Simulation summary

According to r²SCAN, a neutral vacancy on the Y sublattice in xenotime yttrium orthophosphate (Y-rich growth conditions) has an E_f (unrelaxed) of 17.43 eV and a change in total magnetization of 3 Bohr magnetons.
At the LDA level, a neutral Cu self-interstitial in ScCuSnS3 (#11) (36-site supercell, all Δμ = 0 relative to the elemental phases) (remark: doubtful: it includes the strain energy of another functional's geometry) shows a formation energy of 0.6 eV.
According to r²SCAN, Ti6VNi5 (#10) has a net magnetic moment μ of 0.0 μ_B/atom.
At the r²SCAN level, RbIn(SeO4)2 (#148) (T/K = 300) shows a κL along c of 0.66 W m-1 K-1.
At the r²SCAN level, GaCrS3 (#62) (T/K = 600) shows a median group velocity of heat-carrying phonons along the direction of highest thermal conductivity of 2.3 km/s and a median lifetime of phonons carrying heat along the best-conducting direction of 13 ps.
At the r²SCAN level, CaLa2Cu3 (#123) (remark: metallic, and in good metals electrons carry most of the heat) shows a Pugh ratio (K/G) of 2.25, a longitudinal wave velocity of 3.59 km/s, a transverse sound velocity of 1.90 km/s, an average elastic wave velocity vm of 2.12 km/s, a Debye temperature of 220 K and a minimum lattice thermal conductivity of 0.50 W m-1 K-1.
At the GGA-PBEsol level, a neutral interstitial O atom in Ti4MoSi3 (#65) (32-site supercell) shows a D(E) averaged from about 0.4 eV below to about 0.4 eV above EF of 0.761 states/eV per atom.
At the r2SCAN + SOC level, Dy2NiAs2 (#194) (remark: The undoped crystal's own electrons and holes change the coefficient by 10 μV/K or more up to 10²¹ per cm³ at 300 K, up to 10²¹ at 600 K and up to 10²¹ at 900 K, and the second set's often at heavier doping and lower temperature too. Those values, of which some even have their sign reversed, hang on the overlap, and on giving electrons and holes the same relaxation time. r2SCAN can close a real gap. In the DFT code and without spin-orbit coupling, HSE06 gives these bands no gap) shows a Seebeck coefficient S of the undoped material at 300 K of -8 μV K⁻¹, a Seebeck coefficient S of the undoped material at 600 K of -17 μV K⁻¹ and a Seebeck coefficient S of the undoped material at 900 K of -24 μV K⁻¹.
At the r2SCAN+rVV10 level, CuVO(SeO3)2 (#14) shows a stiffness matrix element C46 of -5.1 GPa.
At the r²SCAN level, scheelite hafnium germanate shows a one-dimensional r.m.s. amplitude of vibration of hafnium atoms at 0 K of 0.026 Å, a one-dimensional r.m.s. amplitude of vibration of germanium atoms at 0 K of 0.033 Å and a one-dimensional r.m.s. amplitude of vibration of oxygen atoms at 0 K of 0.051 Å.
According to GGA-PBEsol, YGa3N4 (#160) has a lowest zone-center optical phonon frequency (negative if imaginary) of 41.27 cm⁻¹.
At the r2SCAN+rVV10 level, Sr2MnSeO6 (#87) (remark: not the ground state) shows a highest spin moment of any atom of 2.758 Bohr magnetons.
According to HSE06+D3, AlGeSe (P-3m1) has a calculated minimum direct energy gap of 1.54 eV, a calculated SOC-corrected band gap of 0.97 eV, a crystallographic density Dx of 4.24 g/cm³ and an E_compound − E_competing phases of 14 meV per atom.
According to r²SCAN, Sc6NiCu5 (#65) has a stiffness matrix element C11 of 160 GPa, a stiffness matrix element C12 of 65.5 GPa, a stiffness matrix element C13 of 72.1 GPa, a stiffness matrix element C22 of 161 GPa, a stiffness matrix element C23 of 72.2 GPa and a stiffness matrix element C33 of 152 GPa.
At the r²SCAN level, TiPt3Cu2 (Cmmm) (remark: metallic, and in good metals electrons carry most of the heat) shows a Pugh ratio (K/G) of 2.50, a longitudinal wave velocity of 4.75 km/s, a transverse sound velocity of 2.42 km/s, an average elastic wave velocity vm of 2.72 km/s, a Debye temperature of 336 K and a minimum lattice thermal conductivity of 0.92 W m-1 K-1.
At the HSE level, BaTe5 (#65) shows a calculated E_gap of 0.0 eV.